DFT results

Within r²SCAN, Ti<sub>6</sub>CoCu (#139) is found to have an enthalpy of formation of -0.09 eV atom⁻¹.

K<sub>2</sub>InH<sub>5</sub> (#123) was studied in r²SCAN, where its enthalpy of formation equals -0.13 eV atom⁻¹.

NH4Y(SO4)2·H2O (P21/c) was studied in r²SCAN, where its enthalpy of formation equals -1.57 eV atom⁻¹.

Ba<sub>2</sub>Mg<sub>4</sub>InSi<sub>3</sub> (#115) was studied in r²SCAN, where its enthalpy of formation equals -0.35 eV atom⁻¹.

SnSi<sub>10</sub>N<sub>14</sub> (#11) was studied in r²SCAN, where its enthalpy of formation equals -1.15 eV atom⁻¹.

Ag<sub>2</sub>PdO<sub>2</sub> (#71) was studied in HSE06, where its enthalpy of formation equals -0.22 eV atom⁻¹.

Within r²SCAN, CoIr2 (R-3m) is found to have an enthalpy of formation of 0.05 eV atom⁻¹.

Within r2SCAN+rVV10, CsPbSeF (#166) is found to have an enthalpy of formation of -1.70 eV atom⁻¹.

AcAg<sub>2</sub>O<sub>4</sub> (#15) was studied in r²SCAN, where its enthalpy of formation equals -1.49 eV atom⁻¹.

Na<sub>3</sub>Mn<sub>2</sub>TaSe<sub>6</sub> (#12) was studied in r²SCAN, where its enthalpy of formation equals -1.09 eV atom⁻¹.

Within rev-vdW-DF2, Li<sub>3</sub>Pd<sub>2</sub> (#166) is found to have an enthalpy of formation of -0.38 eV atom⁻¹.

CrMo<sub>2</sub>S<sub>4</sub> (#15) was studied in r²SCAN, where its enthalpy of formation equals -0.88 eV atom⁻¹.

ScNiLiAl (#216) was studied in r²SCAN, where its enthalpy of formation equals -0.45 eV atom⁻¹.

orthorhombic GaAlIn2NAs3 (Pmm2) was studied in optB88-vdW, where its enthalpy of formation equals -0.20 eV atom⁻¹.

Within r²SCAN, AgCu<sub>2</sub>Sn (#40) is found to have an enthalpy of formation of 0.10 eV atom⁻¹.

BaSnRuO<sub>5</sub> (#187) was studied in r²SCAN, where its enthalpy of formation equals -1.93 eV atom⁻¹.